First-principles data

1. Mg2AgAl (space group Pmmm): DFT-r2SCAN energy above the convex hull 67 meV/atom, E_coh per atom 2.54 eV/atom, N(EF) 0.31 per eV per atom, unrenormalized Sommerfeld coefficient γ0 2.96 mJ/(mol K²), D_calc 4.12 g cm⁻³
2. NbVGa (space group Imma): DFT-r2SCAN energy above the convex hull 73 meV/atom, E_coh per atom 4.95 eV/atom, N(EF) 0.63 per eV per atom, unrenormalized Sommerfeld coefficient γ0 4.44 mJ/(mol K²), D_calc 7.72 g cm⁻³
3. WAl12 (space group Im-3): DFT-r2SCAN energy above the convex hull 17 meV/atom, E_coh per atom 3.99 eV/atom, N(EF) 0.27 per eV per atom, unrenormalized Sommerfeld coefficient γ0 8.2 mJ/(mol K²), D_calc 3.93 g cm⁻³, formation energy E_f calculated with spin–orbit coupling (SOC) -0.061 eV/atom [measured: density 3.88 g/cm³ (cubic)]
4. Rb4Ce3VS8 (space group R-3m): r2SCAN+rVV10 energy above the convex hull 60 meV/atom, E_coh per atom 4.75 eV/atom, N(EF) 0.94 per eV per atom, unrenormalized Sommerfeld coefficient γ0 35.5 mJ/(mol K²), D_calc 4.05 g cm⁻³
5. CrZrTi2S6 (space group R3): DFT-r2SCAN energy above the convex hull 71 meV/atom, E_coh per atom 5.11 eV/atom, N(EF) 0.35 per eV per atom, unrenormalized Sommerfeld coefficient γ0 8.4 mJ/(mol K²), D_calc 3.81 g cm⁻³
6. Mg3PdAl3Ge2 (space group P-62m): DFT-r2SCAN energy above the convex hull 22 meV/atom, E_coh per atom 3.47 eV/atom, N(EF) 0.18 per eV per atom, unrenormalized Sommerfeld coefficient γ0 3.87 mJ/(mol K²), D_calc 4.27 g cm⁻³
7. Sc5Mg4Pt4 (space group I4/m): DFT-r2SCAN energy above the convex hull 20 meV/atom, E_coh per atom 4.70 eV/atom, N(EF) 0.74 per eV per atom, unrenormalized Sommerfeld coefficient γ0 22.6 mJ/(mol K²), D_calc 7.26 g cm⁻³, formation energy E_f calculated with spin–orbit coupling (SOC) -0.873 eV/atom
8. Ba2EuCu3O7 (space group Pmmm): DFT-r2SCAN energy above the convex hull 1 meV/atom, E_coh per atom 4.84 eV/atom, N(EF) 0.23 per eV per atom, unrenormalized Sommerfeld coefficient γ0 6.9 mJ/(mol K²), D_calc 6.95 g cm⁻³
9. Ta2PtCu (space group Pmm2): DFT-r2SCAN energy above the convex hull 87 meV/atom, E_coh per atom 6.69 eV/atom, N(EF) 0.63 per eV per atom, unrenormalized Sommerfeld coefficient γ0 5.96 mJ/(mol K²), D_calc 16.29 g cm⁻³, formation energy E_f calculated with spin–orbit coupling (SOC) -0.320 eV/atom
10. Zr12Co6In (space group Im-3): DFT-r2SCAN energy above the convex hull 105 meV/atom, E_coh per atom 5.37 eV/atom, N(EF) 1.09 per eV per atom, unrenormalized Sommerfeld coefficient γ0 49.0 mJ/(mol K²), D_calc 7.10 g cm⁻³
11. TiNi5Zn2 (space group I4/mmm): DFT-r2SCAN energy above the convex hull 32 meV/atom, E_coh per atom 4.19 eV/atom, N(EF) 0.65 per eV per atom, unrenormalized Sommerfeld coefficient γ0 12.24 mJ/(mol K²), D_calc 8.52 g cm⁻³
12. La3Ni2O7 (space group I4/mmm): r2SCAN+U energy above the convex hull 14 meV/atom, N(EF) 0.11 per eV per atom, unrenormalized Sommerfeld coefficient γ0 3.1 mJ/(mol K²), D_calc 7.13 g cm⁻³
13. Au2MnIn (space group Fm-3m): DFT-r2SCAN energy above the convex hull 67 meV/atom, E_coh per atom 3.37 eV/atom, N(EF) 0.36 per eV per atom, unrenormalized Sommerfeld coefficient γ0 3.40 mJ/(mol K²), D_calc 13 g cm⁻³, formation energy E_f calculated with spin–orbit coupling (SOC) -0.261 eV/atom
14. Sr2Zn4In3Sn (space group P-4m2): DFT-r2SCAN energy above the convex hull 56 meV/atom, E_coh per atom 2.36 eV/atom, N(EF) 0.34 per eV per atom, unrenormalized Sommerfeld coefficient γ0 8.1 mJ/(mol K²), D_calc 6.22 g cm⁻³, formation energy E_f calculated with spin–orbit coupling (SOC) -0.367 eV/atom
15. CuMnNpS4 (space group Imma): DFT-r2SCAN energy above the convex hull 70 meV/atom, E_coh per atom 4.49 eV/atom, N(EF) 0.27 per eV per atom, unrenormalized Sommerfeld coefficient γ0 4.55 mJ/(mol K²), D_calc 5.58 g cm⁻³, formation energy E_f calculated with spin–orbit coupling (SOC) -1.159 eV/atom
16. TiTaMoMn (space group F-43m): DFT-r2SCAN energy above the convex hull 71 meV/atom, E_coh per atom 5.46 eV/atom, N(EF) 0.91 per eV per atom, unrenormalized Sommerfeld coefficient γ0 8.56 mJ/(mol K²), D_calc 10.21 g cm⁻³, formation energy E_f calculated with spin–orbit coupling (SOC) -0.093 eV/atom
17. Mg3Pt2 (space group P-3m1): DFT-r2SCAN energy above the convex hull 71 meV/atom, E_coh per atom 4.05 eV/atom, N(EF) 0.37 per eV per atom, unrenormalized Sommerfeld coefficient γ0 4.30 mJ/(mol K²), D_calc 8.38 g cm⁻³, formation energy E_f calculated with spin–orbit coupling (SOC) -0.712 eV/atom
18. Pd5AuGe (space group P4/mmm): DFT-r2SCAN energy above the convex hull 9 meV/atom, E_coh per atom 4.25 eV/atom, N(EF) 0.36 per eV per atom, unrenormalized Sommerfeld coefficient γ0 5.95 mJ/(mol K²), D_calc 11.97 g cm⁻³, formation energy E_f calculated with spin–orbit coupling (SOC) -0.282 eV/atom
19. La2YAs3 (space group I4/mmm): r2SCAN+rVV10 energy above the convex hull 32 meV/atom, E_coh per atom 5.46 eV/atom, N(EF) 0.04 per eV per atom, unrenormalized Sommerfeld coefficient γ0 0.60 mJ/(mol K²), D_calc 5.87 g cm⁻³
20. La3Cu2Ga4 (space group C2/m): DFT-r2SCAN energy above the convex hull 49 meV/atom, E_coh per atom 4.00 eV/atom, N(EF) 0.64 per eV per atom, unrenormalized Sommerfeld coefficient γ0 13.50 mJ/(mol K²), D_calc 6.71 g cm⁻³
21. Hf3Zn3Al (space group Imm2): DFT-r2SCAN energy above the convex hull 36 meV/atom, E_coh per atom 4.17 eV/atom, N(EF) 0.57 per eV per atom, unrenormalized Sommerfeld coefficient γ0 9.38 mJ/(mol K²), D_calc 10.19 g cm⁻³, formation energy E_f calculated with spin–orbit coupling (SOC) -0.301 eV/atom
22. Nb6Mo5Cr (space group Immm): DFT-r2SCAN energy above the convex hull 40 meV/atom, E_coh per atom 5.93 eV/atom, N(EF) 0.61 per eV per atom, unrenormalized Sommerfeld coefficient γ0 17.4 mJ/(mol K²), D_calc 9.10 g cm⁻³
23. BaPt2CuGa4 (space group R-3m): DFT-r2SCAN energy above the convex hull 100 meV/atom, E_coh per atom 4.15 eV/atom, N(EF) 0.40 per eV per atom, unrenormalized Sommerfeld coefficient γ0 7.52 mJ/(mol K²), D_calc 9.38 g cm⁻³, formation energy E_f calculated with spin–orbit coupling (SOC) -0.553 eV/atom
24. La2Au2Zn (space group P4/mbm): DFT-r2SCAN energy above the convex hull 84 meV/atom, E_coh per atom 3.95 eV/atom, N(EF) 0.81 per eV per atom, unrenormalized Sommerfeld coefficient γ0 9.55 mJ/(mol K²), D_calc 9.47 g cm⁻³, formation energy E_f calculated with spin–orbit coupling (SOC) -0.732 eV/atom
25. Sr2Ag3InSb4 (space group P-4m2): r2SCAN+rVV10 energy above the convex hull 118 meV/atom, E_coh per atom 3.17 eV/atom, N(EF) 0.20 per eV per atom, unrenormalized Sommerfeld coefficient γ0 4.7 mJ/(mol K²), D_calc 6.70 g cm⁻³, formation energy E_f calculated with spin–orbit coupling (SOC) -0.443 eV/atom
26. Sr2Ag4Zn (space group P21/m): DFT-r2SCAN energy above the convex hull 43 meV/atom, E_coh per atom 2.59 eV/atom, N(EF) 0.39 per eV per atom, unrenormalized Sommerfeld coefficient γ0 6.51 mJ/(mol K²), D_calc 6.53 g cm⁻³
27. Li2MnPtO6 (space group C2): DFT-r2SCAN energy above the convex hull 160 meV/atom, E_coh per atom 4.29 eV/atom, N(EF) 0.22 per eV per atom, unrenormalized Sommerfeld coefficient γ0 5.2 mJ/(mol K²), D_calc 5.73 g cm⁻³, formation energy E_f calculated with spin–orbit coupling (SOC) -1.395 eV/atom
28. Mg2FeCo3 (space group R-3m): DFT-r2SCAN energy above the convex hull 99 meV/atom, E_coh per atom 3.69 eV/atom, N(EF) 0.57 per eV per atom, unrenormalized Sommerfeld coefficient γ0 8.04 mJ/(mol K²), D_calc 5.74 g cm⁻³
29. Y2CoPt3Ga4 (space group P-4m2): DFT-r2SCAN energy above the convex hull 46 meV/atom, E_coh per atom 5.03 eV/atom, N(EF) 0.58 per eV per atom, unrenormalized Sommerfeld coefficient γ0 13.6 mJ/(mol K²), D_calc 10.21 g cm⁻³, formation energy E_f calculated with spin–orbit coupling (SOC) -0.880 eV/atom
30. YNb2Al4 (space group I4/mmm): DFT-r2SCAN energy above the convex hull 0.0 meV/atom, E_coh per atom 4.96 eV/atom, N(EF) 0.44 per eV per atom, unrenormalized Sommerfeld coefficient γ0 7.21 mJ/(mol K²), D_calc 4.90 g cm⁻³
31. URhSn (space group P-62m): DFT-r2SCAN energy above the convex hull 0.0 meV/atom, E_coh per atom 5.37 eV/atom, N(EF) 0.83 per eV per atom, unrenormalized Sommerfeld coefficient γ0 5.85 mJ/(mol K²), D_calc 11.89 g cm⁻³, formation energy E_f calculated with spin–orbit coupling (SOC) -0.658 eV/atom
32. Sr5CaAu6 (space group Immm): DFT-r2SCAN energy above the convex hull 63 meV/atom, E_coh per atom 3.40 eV/atom, N(EF) 0.68 per eV per atom, unrenormalized Sommerfeld coefficient γ0 19.3 mJ/(mol K²), D_calc 8.55 g cm⁻³, formation energy E_f calculated with spin–orbit coupling (SOC) -0.756 eV/atom